DFT results

Task: estimate the PBEsol result for monoclinic Ti3VO8 (space group No. 12).
Answer: volume of the unit cell 244.2 Å³ and number of atoms in the cell 24

Q: What does r2SCAN give for orthorhombic YSc2Rh (space group No. 63)?
A: The unit cell volume is 371.0 Å³ and the number of formula units Z is 4.

Q: What does PET-OMat-S (machine-learned potential) give for NaCl-type sodium iodide?
A: The conventional cell volume (Z = 4) is 279.5 Å³.

Q: What does PBE give for hexagonal Li2Sb (space group No. 189)?
A: The unit-cell volume (9 atoms) is 177.6 Å³ and the volume per atom is 19.73 Å³.

Q: What does PBEsol give for Pb4SSe2Te (space group Cmmm)?
A: The volume of the unit cell is 462.0 Å³ and the number of atoms in the cell is 16.

Task: estimate the r2SCAN result for orthorhombic hafnia (space group No. 29).
Answer: volume of the conventional unit cell 131.7 Å³, number of atoms in the cell 12 and volume per atom 10.98 Å³

Q: What does r2SCAN give for hexagonal Hf4C3Sb (space group No. 194)?
A: The cell volume (16 atoms) is 237.1 Å³ and the volume per atom is 14.82 Å³.

Task: estimate the r2SCAN result for orthorhombic PrAcO2Te (space group No. 63).
Answer: unit cell volume 467.4 Å³ and number of formula units Z 4

Q: What does r2SCAN give for Li3GaAs2 (space group Pn-3m)?
A: The volume of the unit cell (12 atoms) is 214.2 Å³.

Q: What does r2SCAN give for orthorhombic ZnCoMnTe3 (space group No. 44)?
A: The unit cell volume (Z = 2) is 345.0 Å³.

Q: What does r2SCAN give for Sb2O3 (space group Pccn)?
A: The cell volume V (20 atoms) is 343.0 Å³.

Task: estimate the r2SCAN result for monoclinic YScMn2CSi2 (space group No. 8).
Answer: volume of the unit cell 210.5 Å³, number of formula units Z 2 and volume per atom 15.04 Å³

Task: estimate the EAM (force field) result for orthorhombic FePd2 (space group No. 62).
Answer: unit-cell volume 165.3 Å³, number of atoms in the cell 12 and volume per atom 13.77 Å³

Q: What does r²SCAN+rVV10 give for tetragonal BaSr2SiO (space group No. 123)?
A: The unit cell volume (5 atoms) is 135.2 Å³.

Task: estimate the HISS result for trigonal Ag2TiN2 (space group No. 164).
Answer: unit cell volume 61.85 Å³ and number of formula units Z 1

Task: estimate the HSE06 result for orthorhombic Ba2Pd3SiZn4 (space group No. 21).
Answer: unit-cell volume (Z = 2) 426.6 Å³